r2SCAN+U run on CoCaF₅ in C2/c finished: total spin moment per formula unit = 0.00 μB
r²SCAN run on TaV2Al4 in I4/mmm finished: magnetic moment = 0.00 μB/formula unit
r²SCAN run on AlCoB₄ in Pbam finished: magnetic moment = 0.00 μB per formula unit
r²SCAN run on Au₂Bi₂YEuCeSrO₁₂ in P1 (remark: the magnetic order is undecided) finished: magnetic moment = 6.0 μB/formula unit
r²SCAN run on Ba5Mn2SbO10 in I4/mmm (remark: another spin order may be lower) finished: net moment = 7.13 μB/formula unit
HSE06+D3 run on ZrIn₂F₆ in P3̄m1 finished: net magnetic moment = 0.00 μB per formula unit
PBE0 run on Zr8NbSi7O32 in I-4 (remark: the magnetic order is undecided) finished: total magnetic moment = 1.00 μB per formula unit
r²SCAN run on AlInMg₂Er₂La₂ in P4mm (remark: 4f moments left out) finished: total magnetic moment = 0.00 μB/formula unit
r2SCAN+rVV10 run on Mg₂La₈P₃S₆ in P3̄m1 finished: magnetic moment = 0.00 μB/formula unit
PBE+U run on VNb₂CsO₈ in P3̄ finished: total spin moment = 0.00 μB per formula unit
r2SCAN+rVV10 run on MgTl₂SiSe₄ in Cm finished: total magnetic moment = 0.00 μB/formula unit
r2SCAN+rVV10 run on Ni₃O₆H₂ in P1̄ finished: magnetic moment = 2.00 μB/formula unit
AM05 run on Cu₄Ni₂PtRh in Fmm2 (remark: another spin order may be lower) finished: net moment per formula unit = 1.49 μB
r²SCAN run on double perovskite MnCoY₂O₆ (remark: other calculations of this phase find no net moment) finished: magnetic moment = 6.0 μB per formula unit
r²SCAN run on Cs₆Lu₈O₁₈ in P1̄ finished: net moment = 0.00 μB/formula unit
r²SCAN run on CuFeC₂N₂ in R3m finished: magnetic moment = 3.0 μB/formula unit
PBE run on CoFe₂ in Fmmm (remark: another spin order may be lower) finished: net moment = 6.86 μB per formula unit
r2SCAN+rVV10 run on Pd₂CuF₆ in Pbca finished: total magnetic moment = 0.00 μB per formula unit
r2SCAN+rVV10 run on NdSe₂ (neodymium diselenide) in P2₁/c (remark: 4f moments left out) finished: magnetic moment = 0.00 μB per formula unit
r²SCAN run on Pd₅Li₂F₁₂ in C2/m finished: total magnetic moment = 0.00 μB per formula unit
r²SCAN run on NbTiO₄ in I4̄m2 finished: total magnetic moment = 0.72 μB/formula unit
r²SCAN run on GaCu₂S₃ in Cc finished: magnetic moment per formula unit = 0.00 μB
PBE run on ZnMnTe₂ in P4̄m2 (remark: not the ground state) finished: magnetic moment per formula unit = 4.98 μB
r²SCAN run on Mn₂NiBa₂O₅ in I4̄m2 finished: magnetic moment per formula unit = 0.00 μB